hexagonal Fr₂NaSb (space group P6₃/mmc) was studied in r2SCAN+rVV10, where its electric field gradient (EFG) V_zz at antimony nuclei equals -0.43 ×10²¹ V/m², its EFG asymmetry parameter η at the Sb site equals 0.00, its absolute value of the nuclear quadrupole coupling constant of antimony equals 5.62 MHz and its highest zero-field quadrupole resonance frequency of the Sb nuclei equals 1.69 MHz.